Calculated properties

Au1 Pd4 in Immm, #71 was studied in r²SCAN, where its log-log slope of magnetic moment versus volume equals 0.67 and its incompressibility K equals 177 GPa.
Within r²SCAN, Ru1 Y1 Zn1 in Imma, #74 is found to have a log-log slope of magnetic moment versus volume of 3.20 and an incompressibility K of 118 GPa.
MgTi3Ni4 in R-3m was studied in r²SCAN, where its log-log slope of magnetic moment versus volume equals 13.9 and its incompressibility K equals 142 GPa.
Within r²SCAN, Al3 Ir2 Y1 in P6/mmm, #191 is found to have a log-log slope of magnetic moment versus volume of 1.58 and an incompressibility K of 152 GPa.
Within r²SCAN, Sr2CoZnN in P4/mmm is found to have a log-log slope of magnetic moment versus volume of 1.28 and an incompressibility K of 56.0 GPa.
Cu1 Sn3 Ti5 in P63/mcm, #193 was studied in r²SCAN, where its log-log slope of magnetic moment versus volume equals 1.95 and its incompressibility K equals 119 GPa.
Within r²SCAN, Cr1 Rh6 Zn5 in Cmmm, #65 is found to have a log-log slope of magnetic moment versus volume of 1.55 and an incompressibility K of 197 GPa.
Within r²SCAN, Co1 Ga1 Y1 in Pnma, #62 is found to have a log-log slope of magnetic moment versus volume of 1.34 and an incompressibility K of 79.7 GPa.